Q: What does r²SCAN give for a neutral chromium-site vacancy in GaCr3N (P-4m2, #115) (under Cr-rich growth conditions, 1a site at x = 0, y = 0, z = 0)?
A: The unrelaxed formation energy is 1.01 eV and the change of net moment is 3.8 μB.

Task: estimate the r2SCAN+rVV10 result for the (001) surface of Sn3Te2S (Immm, #71) (Te-terminated, with Sn beneath).
Answer: outer atoms move out from slab middle (Te) 0.05 Å

Task: estimate the r²SCAN result for GaN(0001) contacted by CrB.
Answer: interface energy 2.68 J/m²

Task: estimate the GGA-PBEsol result for ZnSiN2 (R3m, #160) (remark: doubtful).
Answer: static permittivity 10.9

Q: What does r²SCAN give for Cu3NbSe3S (R3m)?
A: The electronic permittivity is 6.76, the ionic permittivity is 0.28, the refractive index is 2.60, the birefringence is 0.027, the reflectance below the gap is 0.197 and the electronic polarisability is 27.8 Å³ per formula unit.

Q: What does the study of adsorption in HSE06 (starting from r2SCAN's structures) give for the (101) surface of tetragonal Ta5Si3?
A: The adsorption energy of H by HSE06 is -1.173 eV.

Q: What does r2SCAN+rVV10 give for the (11-23) surface of BeKAs (P6_3/mmc, #194)?
A: The surface energy is 0.68 J/m2.

Q: What does r2SCAN+U shifted to the HSE06 gap give for NiCrV4O12 (P1)?
A: The computed onset above band gap is 0.07 eV, the direct absorption at 589 nm is 2.0 per μm and the efficiency of an ideal solar cell 0.5 μm thick by direct absorption is 28.0 %.

Task: estimate the r²SCAN result for BaO2F (Cm, #8).
Answer: magnetisation 0.17 T

Q: What does r2SCAN+rVV10 give for C20H20CoN2O8 (P-1, #2)?
A: The elastic constant (C44) is 22.3 GPa, the elastic constant (C55) is 12.4 GPa, the elastic constant (C66) is 8.4 GPa, the elastic constant (C14) is 2.5 GPa, the elastic constant (C15) is -0.8 GPa and the elastic constant (C16) is 0.8 GPa.

Task: estimate the r²SCAN result for AgIn(SeO4)2 (C2/m) (at 300 K).
Answer: median speed (heat carriers along the worst direction) 0.91 km/s and median lifetime (heat carriers along the worst direction) 1.7 ps

Task: estimate the r2SCAN+rVV10 shifted to the HSE06 gap result for Au2K4IBr (P2/m, #10).
Answer: refractive index at 589 nm (perpendicular to the ab plane) 2.02, refractive index at 589 nm (along b) 2.08 and refractive index at 589 nm (along a) 2.08

Task: estimate the r2SCAN with HSE06 band edges result for a gallium-on-aluminum antisite defect in AlGaAg2S4 (I-4, #82) (at the defect's most favorable μ limit).
Answer: formation energy with Fermi level at valence band top (charge 0) 0.01 eV

Q: What does HSE12+SOC give for scrutinyite (PbO2) (uniaxial strain ∥ [100]: +1%, transverse dimensions constant)?
A: The computed smallest direct gap is 0.769 eV, the energy relative to the unstrained cell is 0.893 meV/atom and the uniaxial stress, positive in tension is 2.142 GPa.

Q: What does r2SCAN+rVV10 give for chalcopyrite CdSnP2 (I-42d)?
A: The specific heat at 300 K is 0.310 J/(g K).

Q: What does MS-B86bl give for AuAgBa4O6 (Cmcm, #63) (20 GPa)?
A: The computed band gap is 1.76 eV.